{"compound": "CaIn2As", "space_group": "Amm2", "method": "r²SCAN+rVV10", "field gradient Vzz (Ca) [×10²¹ V/m²]": 3.48, "field gradient's asymmetry (Ca)": 0.00, "quadrupole coupling size (Ca) [MHz]": 3.43, "highest NQR line (Ca) [MHz]": 0.735, "field gradient Vzz (As) [×10²¹ V/m²]": 16.1, "field gradient's asymmetry (As)": 0.68}
{"compound": "Eu3GaO6", "space_group": "Cmc21", "method": "DFT-r2SCAN", "field gradient Vzz (Ga) [×10²¹ V/m²]": -4.64, "field gradient's asymmetry (Ga)": 0.66, "quadrupole coupling size (Ga) [MHz]": 19.2, "highest NQR line (Ga) [MHz]": 10.3}
{"compound": "RhCu3", "space_group": "C2/m", "method": "DFT-r2SCAN", "field gradient Vzz (Rh) [×10²¹ V/m²]": 2.93, "field gradient's asymmetry (Rh)": 0.67}
{"compound": "FeRhIr2", "space_group": "Pmm2", "method": "DFT-r2SCAN", "field gradient Vzz (Fe) [×10²¹ V/m²]": -1.12, "field gradient Vzz (Rh) [×10²¹ V/m²]": -0.91}
{"compound": "V2Ni13", "space_group": "P-1", "method": "DFT-r2SCAN", "field gradient Vzz (V) [×10²¹ V/m²]": 1.32, "field gradient's asymmetry (V)": 0.12, "quadrupole coupling size (V) [MHz]": 1.66, "highest NQR line (V) [MHz]": 0.354}
{"compound": "CsCaICl2", "space_group": "P4/mmm", "method": "r²SCAN+rVV10", "field gradient Vzz (Cl) [×10²¹ V/m²]": 3.82, "field gradient's asymmetry (Cl)": 0.41, "quadrupole coupling size (Cl) [MHz]": 7.54, "highest NQR line (Cl) [MHz]": 3.87}
{"compound": "ScAuAs2", "space_group": "P4/nmm", "method": "DFT-r2SCAN", "field gradient Vzz (Sc) [×10²¹ V/m²]": 1.51, "field gradient's asymmetry (Sc)": 0.00, "quadrupole coupling size (Sc) [MHz]": 8.05, "highest NQR line (Sc) [MHz]": 1.73}
{"compound": "RhPd2Sn4", "space_group": "R-3m", "method": "DFT-r2SCAN", "field gradient Vzz (Rh) [×10²¹ V/m²]": -8.07, "field gradient's asymmetry (Rh)": 0.00, "field gradient Vzz (Pd) [×10²¹ V/m²]": -5.77, "field gradient's asymmetry (Pd)": 0.00, "quadrupole coupling size (Pd) [MHz]": 92.0, "highest NQR line (Pd) [MHz]": 27.6}